RhPd8 (I4/mmm, tetragonal)
functional: SevenNet-l3i5 (machine-learned potential)
volume of the conventional unit cell: 275.3 Å³
number of formula units Z: 2

CdZr2Al (P4/mmm, tetragonal)
functional: DFT-LDA
volume of the conventional unit cell (Z = 1): 75.83 Å³
volume per atom: 18.96 Å³

AgSO4 (I-4, tetragonal)
functional: r2SCAN meta-GGA
volume of the unit cell: 161.8 Å³
number of atoms in the cell: 12

Ca2LaInSeS3 (Pm, monoclinic)
functional: r²SCAN0
conventional cell volume: 210.3 Å³
number of atoms in the cell: 8

β-brass (CuZn) (Pm-3m, cubic)
functional: DFT (PBE)
unit cell volume: 26.13 Å³
number of atoms in the cell: 2

MgHg4SeTe4 (Imm2, orthorhombic)
functional: PET-MAD-S 1.6 (machine-learned potential)
volume of the unit cell: 675.2 Å³
number of formula units Z: 2

Heusler Co2MnGa
functional: DFT (PBEsol)
cell volume (16 atoms): 178.3 Å³

ScRe2 (P6_3/mmc, hexagonal)
functional: r2SCAN meta-GGA
conventional cell volume (Z = 4): 205.6 Å³

TaNbRu5Co (Pmm2, orthorhombic)
functional: DFT (PBE)
unit cell volume: 114.6 Å³
number of atoms in the cell: 8

Bi2S3 (R-3m)
functional: r²SCAN+D4
unit cell volume (hexagonal axes): 395.7 Å³
number of atoms in the cell: 15

Ag2ZnGeSe4 (I-42m, tetragonal)
functional: rev-vdW-DF2
cell volume V (16 atoms): 410.0 Å³
volume per atom: 25.63 Å³

C5Si7 (P3m1, trigonal)
functional: SevenNet-l3i5 (machine-learned potential)
cell volume: 140.8 Å³
number of formula units Z: 1

HfTiO4 (I-4m2, tetragonal)
functional: LDA+U
cell volume V (12 atoms): 149.0 Å³

MgAl2O4 spinel (Fd-3m, cubic)
functional: DFT-LDA
unit cell volume (56 atoms): 520.8 Å³
volume per atom: 9.300 Å³

ZrTeSe (P-3m1, trigonal)
functional: r²SCAN+rVV10
cell volume V (6 atoms): 168.8 Å³
volume per atom: 28.13 Å³

TiFePt2 (I4/mmm, tetragonal)
functional: DFT (PBEsol)
volume of the unit cell (8 atoms): 112.1 Å³
volume per atom: 14.02 Å³